PdSc6Zn3 [P21/m, monoclinic] by r²SCAN → total spin moment per formula unit 1.0 μB
Cu3O4Ti [P-1, triclinic] by r²SCAN → total spin moment per formula unit 0.00 μB
Fe6GaSi [P-6m2] by PBEsol (remark: another spin order may be lower) → total spin moment per formula unit 12.13 μB
BaO3Zr [I4/mcm, tetragonal] by r²SCAN+rVV10 → total spin moment per formula unit 0.00 μB
SrCoAsO2 [P4/mmm] by PBEsol (remark: doubtful; another spin order may be lower) → total spin moment per formula unit 2.01 μB
GdHS [P63/mmc, hexagonal] by LDA+U+SOC (remark: other calculations of this phase find no net moment) → total spin moment per formula unit 6.95 μB
BaMgS2 [P212121, orthorhombic] by r²SCAN → total spin moment per formula unit 0.00 μB
CaGe2Ir4Mg2 [I4/mmm, tetragonal] by r²SCAN → total spin moment per formula unit 0.00 μB
CuZnCoFeS4 [P2] by r²SCAN+rVV10 → total spin moment per formula unit 0.00 μB
CoF3 [Ibam, orthorhombic] by r²SCANh → total spin moment per formula unit 0.00 μB
Al4C2MnRe3Y2 [Fmmm, orthorhombic] by vdW-DF-cx (remark: another spin order may be lower) → total spin moment per formula unit 1.33 μB
AuSi2Sb3 [Cc] by r²SCAN → total spin moment per formula unit 0.00 μB
C4CrTi3 [I4/mmm, tetragonal] by r²SCAN → total spin moment per formula unit 0.00 μB
LiCa4(BO3)3 [Cc] by r²SCAN → total spin moment per formula unit 0.00 μB
BO3W [C2/c, monoclinic] by r²SCAN+U → total spin moment per formula unit 0.00 μB
La2Rh4SnSb3 [P-4m2] by r²SCAN → total spin moment per formula unit 0.82 μB
CaCrF5 [C2/c, monoclinic] by r²SCANh → total spin moment per formula unit 0.00 μB
Ba3Cu2O5 [Immm, orthorhombic] by r²SCAN → total spin moment per formula unit 0.00 μB
NdB6 [Pm-3m] by r²SCAN (remark: other calculations of this phase find no net moment) → total spin moment per formula unit 3.62 μB
Cd2InMg6Se9 [P1, triclinic] by HSEsol → total spin moment per formula unit 0.00 μB
Mg21N30Ta10 [P-1, triclinic] by r²SCAN → total spin moment per formula unit 0.00 μB
Mn2FeRu [P4mm] by r²SCAN → total spin moment per formula unit 3.23 μB
TlClO3 [R3m] by r²SCAN → total spin moment per formula unit 0.00 μB
GaN4PZn2 [I-4, tetragonal] by HSE06 → total spin moment per formula unit 0.00 μB
bismoclite (BiClO) by optB86b-vdW → total spin moment per formula unit 0.00 μB
Cu3Au-type InLa3 by r²SCAN+rVV10 (remark: the magnetic order is undecided) → total spin moment per formula unit 0.67 μB
K2Se2 [P-62m, hexagonal] by r²SCAN → total spin moment per formula unit 0.00 μB
BaIr2 [Fd-3m] by PBE → total spin moment per formula unit 0.00 μB
H6LaNaNi [P3m1, trigonal] by r²SCAN → total spin moment per formula unit 0.00 μB
rhombohedral TiF3 [R-3c] by r²SCAN0 → total spin moment per formula unit 1.0 μB
InNi2Y [Pmma, orthorhombic] by r²SCAN → total spin moment per formula unit 0.00 μB
CeRu2Si2 [I4/mmm] by BEEF-vdW → total spin moment per formula unit 0.00 μB